Calculated properties

According to a learned potential, on a structure that the potential relaxed and DFT didn't, Cu₃BeP₂ (space group P4̄m2) has a volume by a learned potential, on a structure that it relaxed and DFT didn't of 13.12 Å³ per atom, a formation energy by a learned potential, on a structure that it relaxed and DFT didn't of -0.112 eV per atom and an energy above rivals by a learned potential, on a structure that it relaxed and DFT didn't of 98 meV per atom.
At the a learned potential, on a structure that the potential relaxed and DFT didn't level, Li3Mo2N4H (space group R-3m) shows a volume by a learned potential, on a structure that it relaxed and DFT didn't of 9.14 Å³ per atom, a formation energy by a learned potential, on a structure that it relaxed and DFT didn't of -0.495 eV per atom and an energy above rivals by a learned potential, on a structure that it relaxed and DFT didn't of 119 meV per atom.
According to a learned potential, on a structure that the potential relaxed and DFT didn't, KHgSnF6 (space group P-1) has a volume by a learned potential, on a structure that it relaxed and DFT didn't of 16.34 Å³ per atom, a formation energy by a learned potential, on a structure that it relaxed and DFT didn't of -2.497 eV per atom and an energy above rivals by a learned potential, on a structure that it relaxed and DFT didn't of 22 meV per atom.
At the a learned potential, on a structure that the potential relaxed and DFT didn't level, YRhH4 (space group P-6) shows a volume by a learned potential, on a structure that it relaxed and DFT didn't of 9.87 Å³ per atom, a formation energy by a learned potential, on a structure that it relaxed and DFT didn't of -0.328 eV per atom and an energy above rivals by a learned potential, on a structure that it relaxed and DFT didn't of 223 meV per atom.
At the a learned potential, on a structure that the potential relaxed and DFT didn't level, Li₂Co₂Al₃V₅O₂₀ (space group Cmcm) shows a volume by a learned potential, on a structure that it relaxed and DFT didn't of 10.83 Å³ per atom, a formation energy by a learned potential, on a structure that it relaxed and DFT didn't of -2.502 eV per atom and an energy above rivals by a learned potential, on a structure that it relaxed and DFT didn't of 38 meV per atom.